r2SCAN+rVV10 predicts that 2H-MoTe2 (P63/mmc, hexagonal) (at 300 K) has a median free path (heat carriers) of 100 nm, a median speed (heat carriers) of 2.2 km/s and a median lifetime (heat carriers) of 35 ps.
r²SCAN gives TiGeO4 (I-4m2) (at 600 K) a median free path (heat carriers) of 19 nm, a median speed (heat carriers) of 3.8 km/s and a median lifetime (heat carriers) of 4.0 ps.
r2SCAN+rVV10 predicts that Sr2ZnBiN (P21/m) (at 300 K) has a median free path (heat carriers) of 35 nm, a median speed (heat carriers) of 2.0 km/s and a median lifetime (heat carriers) of 16 ps.
r2SCAN+rVV10 gives α-PtO2 (P-3m1, trigonal) (at 300 K) a median free path (heat carriers) of 360 nm, a median speed (heat carriers) of 4.0 km/s and a median lifetime (heat carriers) of 64 ps.
r²SCAN gives V2O3(SeO4)2 (C2/c) (at 600 K) a median free path (heat carriers) of 9.4 nm, a median speed (heat carriers) of 2.5 km/s and a median lifetime (heat carriers) of 3.4 ps.
r²SCAN predicts that orthorhombic Sr2NbWN5 (Cmc21, orthorhombic) (at 300 K) has a median free path (heat carriers) of 20 nm, a median speed (heat carriers) of 2.5 km/s and a median lifetime (heat carriers) of 7.7 ps.
r²SCAN predicts that orthorhombic YF3 (Cmcm, orthorhombic) (at 300 K) has a median free path (heat carriers) of 10 nm, a median speed (heat carriers) of 3.1 km/s and a median lifetime (heat carriers) of 3.0 ps.
r²SCAN predicts that cubic Mg6ZrO8 (Fm-3m, cubic) (at 600 K) has a median free path (heat carriers) of 21 nm, a median speed (heat carriers) of 4.9 km/s and a median lifetime (heat carriers) of 3.2 ps.
r²SCAN predicts that rhombohedral YAsO3 (R3m, rhombohedral) (at 300 K) has a median free path (heat carriers) of 58 nm, a median speed (heat carriers) of 2.4 km/s and a median lifetime (heat carriers) of 19 ps.
r2SCAN+rVV10 gives rhombohedral Mn3PS8 (R-3m, rhombohedral) (at 300 K) a median free path (heat carriers) of 84 nm, a median speed (heat carriers) of 3.6 km/s and a median lifetime (heat carriers) of 20 ps.
r²SCAN predicts that LiCaAlN2 (P21/c) (at 600 K) has a median free path (heat carriers) of 21 nm, a median speed (heat carriers) of 5.4 km/s and a median lifetime (heat carriers) of 3.7 ps.
r2SCAN+rVV10 predicts that tetragonal Ba4In2Te2Se5 (P4/mbm, tetragonal) (at 300 K) has a median free path (heat carriers) of 20 nm, a median speed (heat carriers) of 1.7 km/s and a median lifetime (heat carriers) of 12 ps.
r2SCAN+U predicts that orthorhombic PbMn2SnO8 (Cmmm, orthorhombic) (at 300 K) has a median free path (heat carriers) of 40 nm, a median speed (heat carriers) of 3.4 km/s and a median lifetime (heat carriers) of 13 ps.
r²SCAN predicts that Mg2ZnF6 (P-3m1) (at 600 K) has a median free path (heat carriers) of 8.9 nm, a median speed (heat carriers) of 2.8 km/s and a median lifetime (heat carriers) of 2.6 ps.
r²SCAN gives monoclinic CuRuTeO6 (C2/c, monoclinic) (at 300 K) a median free path (heat carriers) of 25 nm, a median speed (heat carriers) of 3.1 km/s and a median lifetime (heat carriers) of 7.6 ps.
r2SCAN+rVV10 gives tetragonal BeSnSb2 (I-42d, tetragonal) (at 300 K) a median free path (heat carriers) of 660 nm, a median speed (heat carriers) of 2.1 km/s and a median lifetime (heat carriers) of 260 ps.
r2SCAN+rVV10 predicts that monoclinic Sn2WO5 (P21/c, monoclinic) (at 600 K) has a median free path (heat carriers) of 7.5 nm, a median speed (heat carriers) of 1.7 km/s and a median lifetime (heat carriers) of 4.5 ps.